Calculated properties

K2PbP4O12 in I-4 was studied in r2SCAN shifted to the HSE06 gap + SOC, where its E_onset (direct absorption, α = 1/μm) equals 5.65 eV, its computed absorption onset relative to the band gap equals 0.03 eV, its E_onset (direct absorption, α = 10/μm) equals 5.86 eV, its α at 589 nm (direct transitions only) equals 0.00 per μm and its ideal PCE at 0.5 μm absorber thickness (direct transitions only) equals 0.0 %.
Within r2SCAN, a (01-12)-oriented surface of Rh2Ge3 in R-3c is found to have an E_surf of 0.8 J/m^2.
Within r2SCAN+rVV10, Pm-3m ScPt(110)/Fd-3m LiZn(100) is found to have a work per unit area to separate the interface into two free surfaces of 1.83 J/m^2, a minimum distance across the interface d_min of 2.45 Å and a contact potential Vc of 0.34 eV.
Zr2AlGe in P21/m was studied in r2SCAN, where its color coordinate L* equals 74, its a* value equals 0.00, its b* coordinate in CIELAB colour space equals 1 and its colour coordinate C* (CIELAB) equals 1.
CsK2LiCl4 in Cmcm was studied in r2SCAN+rVV10 shifted to the HSE06 gap, where its E_onset (direct absorption, α = 1/μm) equals 6.56 eV, its computed absorption onset relative to the band gap equals 0.08 eV, its E_onset (direct absorption, α = 10/μm) equals 7.28 eV, its α at 589 nm (direct transitions only) equals 0.00 per μm and its ideal PCE at 0.5 μm absorber thickness (direct transitions only) equals 0.0 %.
Within r2SCAN+U, Mn23FeO32 in P-1 is found to have a magnetic moment per atom of 0.3 μB per atom.
Within HSE06, amorphous Si82Ta13Mg5 oxynitride with 39% N (remark: a learned potential made the glass) is found to have a computed bandgap energy with band tails included of 3.677 eV.
A neutral Pt vacancy in Pt2SSe in P-4m2 (32-atom cell) was studied in r2SCAN, where its average outward breathing displacement of the defect's nearest neighbours equals -0.005 Å and its displacement d_max of the most displaced host atom equals 0.171 Å.
Within an estimate of Ce³⁺'s light (r2SCAN+U ΔSCF and a learned potential's force constants, scaled to measurement), gamma-Ca2SiO4 in Pnma (site: Ca1) is found to have a predicted energy of the 5d–4f luminescence of Ce³⁺ of 2.16 eV.
Si_P in ZnP3Cl2 in P2 was studied in r2SCAN+rVV10, against HSE06's band edges, where its donor transition level below the conduction band minimum equals 1.91 eV, its acceptor ionization energy equals 1.72 eV, its deepest defect transition level, from the nearer of the VBM and CBM equals 0.91 eV, its acceptor PL peak energy equals 1.28 eV and its classical capture barrier equals 0.92 eV.
Within r2SCAN shifted to the HSE06 gap, Na2UTiS4 in P2/m is found to have a refractive index n (λ → ∞) of 3.03, an optical permittivity ε_opt of 9.19, a n at 589 nm of 2.19, a birefringence in the long-wavelength limit of 1.185, a 589 nm birefringence of 0.351 and an E_onset (direct absorption, α = 1/μm) of 1.20 eV.
Within PBEsol, NbCo3P2 in Pmmn is found to have a volume per atom of 12 Å3/atom.
Within r2SCAN+U+rVV10, CsRb2WCl8 in P-1 is found to have a CBM effective mass of 4.10 m_0.
Ta6Nb in R-3 was studied in r2SCAN, where its stiffness matrix element C15 equals -2.8 GPa.
Within r2SCAN, Cd2BeSSe2 in P3m1 is found to have a lowest zone-center optical phonon frequency (negative if imaginary) of 30.76 cm⁻¹.
Within PBEsol, MnB4 in Pnnm (+0.75% uniaxial strain along [001]) is found to have a longest Mn bond length in the first coordination shell of 2.230 Å and an average Poisson strain of -0.121 %.